DFT results

Task: estimate the PBEsol result for HfZrTi6Ge4 (space group Amm2) (remark: doubtful: it relaxed to a cell whose proportions differ from the given one's by over 8%).
Answer: heat of formation -0.70 eV/atom